Computed values

crystal  symmetry  functional  result
ordered K0.5Na1.5NpS3  C2/m  DFT-r2SCAN  conventional cell volume (24 atoms) 586.3 Å³
Tl5YCl8  C2  r²SCAN+rVV10  conventional cell volume (28 atoms) 823.2 Å³
Y2CoIr  Fm-3m  DFT-r2SCAN  conventional cell volume (16 atoms) 316.3 Å³
ScInGaAl  Pmmm  TM  conventional cell volume (Z = 1) 73.72 Å³; volume per atom 18.43 Å³
SrNi6As2  P4/mmm  DFT-r2SCAN  conventional cell volume (9 atoms) 134.4 Å³
ζ′-Au5Sn  -  DFT-PBE  conventional cell volume (hexagonal axes, Z = 3) 339.9 Å³
VSi5C6  P-4m2  DFT-PBEsol  conventional cell volume 126.0 Å³; number of formula units Z 1
Y8Co2Zn7  P2/m  DFT-r2SCAN  conventional cell volume 368.6 Å³; number of formula units Z 1
Ba3HfTi2O9  Amm2  MACE-MPA-0 (machine-learned potential)  conventional cell volume 421.6 Å³; number of atoms in the cell 30
Ni3Sn  P63/mmc  r²SCAN+SOC  conventional cell volume 100.2 Å³; number of atoms in the cell 8
NaAgO2  C2/m  DFT-r2SCAN  conventional cell volume (Z = 2) 104.1 Å³
In2AlN3  P-3m1  PET-OMAD-S+D3(BJ) (machine-learned potential)  conventional cell volume 65.22 Å³; number of formula units Z 1
HfPtPdAg  I-4m2  r²SCAN+rVV10  conventional cell volume 130.4 Å³; number of atoms in the cell 8
Mn4AlSiC2  P-6m2  DFT-r2SCAN  conventional cell volume 86.80 Å³; number of formula units Z 1
C28H12F4N4O2S2  P-1  r²SCAN+D3(BJ)-ATM  conventional cell volume (52 atoms) 575.7 Å³
TaN  P-62m  PET-OMat-S (machine-learned potential)  conventional cell volume (Z = 3) 69.36 Å³